Computed values

According to DFT-r2SCAN, Sr2MgO2Cl2 (I4/mmm) has a mean Bader basin volume (Sr) of 16.9 Å³, a mean Bader basin volume (Mg) of 4.8 Å³, a mean Bader basin volume (O) of 14.8 Å³ and a mean Bader basin volume (Cl) of 28.8 Å³.

According to DFT-r2SCAN, TiRhIrCu (F-43m) has a formation energy of -0.55 eV per atom.

According to r²SCAN+rVV10, SrLaAuTe2S (Cmcm) has a mean Bader charge (Sr) of 1.51 e, a mean Bader charge (La) of 1.77 e, a mean Bader charge (Au) of -0.30 e, a mean Bader charge (Te) of -0.95 e and a mean Bader charge (S) of -1.08 e.

According to r²SCAN + spin-orbit coupling, Ir2FeAl (Fm-3m) has an orbital moments (spins along a, Ir) of 0.055 μB and an orbital moments (spins along a, Fe) of 0.056 μB.

According to DFT-r2SCAN, La2Pt3ZnP4 (P-4m2) has an interband ε2 (3 eV) of 15 and an interband ε2 (5 eV) of 8.9.

According to DFT-r2SCAN, Li3Cu4SnO8 (C2/m) has a net magnetic moment of 0.00 μB per atom.

According to DFT-r2SCAN, Sr7HgO8 (Fm-3m) has a bulk modulus of 95 GPa.

At the PBEsol+DMFT at 600 K with a fixed double counting, paramagnetic level, cementite-type Pd3Si shows a paramagnet's gap by DMFT of 0.0 eV, a mass enhancement by DMFT of 1.03, an electronic heat capacity coefficient γ by DMFT, per formula unit of 1.5 mJ/(mol K²), a largest instantaneous local moment along one axis by DMFT of 0.69 μB and a paramagnet's largest lasting local moment along one axis by DMFT of 0.01 μB.

At the DFT-r2SCAN level, Mg2Ag5Al (Pbam) shows an interband ε2 (0.5 eV) of 57, an interband ε2 (0.75 eV) of 30, an interband ε2 (1 eV) of 15, an interband ε2 (1.25 eV) of 12, an interband ε2 (1.5 eV) of 16 and an interband ε2 (2 eV) of 16.

At the DFT-r2SCAN level, sodium orthotellurate (R-3) shows a hole mass (in the ab plane) of 14 m_e and a hole mass (along c) of 23 m_e.

At the r²SCAN+rVV10 level, Y2PtSe (R3m) shows a computed band gap of 0.00 eV.

According to DFT-r2SCAN, a statistically disordered mixed crystal of Ca0.5Sr0.5Ta2O6 (Pnma) has a mixing energy of 4.8 meV/atom, an interaction parameter of 0.173 eV per shared site, a density of 7.52 g/cm³ and a volume above Vegard's law of 0.1 %.